formula	symmetry	theory	result	observed
CaMgAl	Imma	r²SCAN	rigidity modulus 32.5 GPa; Young's modulus 78.1 GPa; Poisson's ratio (μ) 0.20; D_calc 2.08 g/cc; inverse volume compressibility 43.4 GPa; universal elastic anisotropy (A_U) 0.15	-
MgPt2Ga2	Pmmn	r²SCAN	rigidity modulus 38.0 GPa; Young's modulus 104 GPa; Poisson's ratio (μ) 0.37; D_calc 11 g/cc; inverse volume compressibility 133 GPa; universal elastic anisotropy (A_U) 1.0	-
InAlO3	P63/mmc	r²SCAN	rigidity modulus 99 GPa; Young's modulus 256 GPa	-
IrMg4Zn	I4/mcm	r²SCAN	rigidity modulus 23.5 GPa; Young's modulus 63.0 GPa; Poisson's ratio (μ) 0.34; D_calc 5.14 g/cc; inverse volume compressibility 65.0 GPa; universal elastic anisotropy (A_U) 3.1	-
C2CaO4	Pmna	r²SCAN	rigidity modulus 12.4 GPa; Young's modulus 34.5 GPa; Poisson's ratio (μ) 0.39; D_calc 1.95 g/cc; inverse volume compressibility 51.2 GPa; universal elastic anisotropy (A_U) 33	-
LiAlSe2	Pna21	r²SCAN	rigidity modulus 20 GPa; Young's modulus 51 GPa	-
AlCrO4	Cmmm	r2SCAN+U	rigidity modulus 136 GPa; Young's modulus 339 GPa; Poisson's ratio (μ) 0.24; D_calc 4.36 g/cc; inverse volume compressibility 219 GPa; universal elastic anisotropy (A_U) 1.1	-
Ag5CaMg4	P4/mmm	r²SCAN	rigidity modulus 24.4 GPa; Young's modulus 64.8 GPa; Poisson's ratio (μ) 0.33; D_calc 5.80 g/cc; inverse volume compressibility 62.1 GPa; universal elastic anisotropy (A_U) 3.2	-
Fe2V5	C2/m	r²SCAN	rigidity modulus 71.3 GPa; Young's modulus 181 GPa; Poisson's ratio (μ) 0.27; D_calc 6.85 g/cc; inverse volume compressibility 132 GPa; universal elastic anisotropy (A_U) 0.56	-
GeRu3Ti2	Cmmm	r²SCAN	rigidity modulus 125 GPa; Young's modulus 319 GPa; Poisson's ratio (μ) 0.28; D_calc 9.29 g/cc; inverse volume compressibility 238 GPa; universal elastic anisotropy (A_U) 0.11	-
Ca5Ge3O11	P-1	r²SCAN	rigidity modulus 33 GPa; Young's modulus 88 GPa	-
NaZn(CO3)(OH)	Pc	r²SCAN	rigidity modulus 20.8 GPa; Young's modulus 55.7 GPa; Poisson's ratio (μ) 0.34; D_calc 3.28 g/cc; inverse volume compressibility 57.8 GPa; universal elastic anisotropy (A_U) 0.94	-
Ba3Ga3N5	C2/c	r²SCAN	rigidity modulus 31.1 GPa; Young's modulus 83.1 GPa; Poisson's ratio (μ) 0.34; D_calc 5.99 g/cc; inverse volume compressibility 84.3 GPa; universal elastic anisotropy (A_U) 1.5	density = 6.004 g/cm³ (monoclinic, calculated from X-ray cell)
Ta2GaSb3	P-4m2	r²SCAN	rigidity modulus 83.4 GPa; Young's modulus 205 GPa; Poisson's ratio (μ) 0.23; D_calc 10.8 g/cc; inverse volume compressibility 127 GPa; universal elastic anisotropy (A_U) 0.27	-
Ag3GaY4	R-3m	r²SCAN	rigidity modulus 28.8 GPa; Young's modulus 76.3 GPa; Poisson's ratio (μ) 0.32; D_calc 6.58 g/cc; inverse volume compressibility 72.1 GPa; universal elastic anisotropy (A_U) 0.45	-
LaNiP2V	I-4m2	r²SCAN	rigidity modulus 53.3 GPa; Young's modulus 137 GPa; Poisson's ratio (μ) 0.29; D_calc 5.93 g/cc; inverse volume compressibility 105 GPa; universal elastic anisotropy (A_U) 0.60	-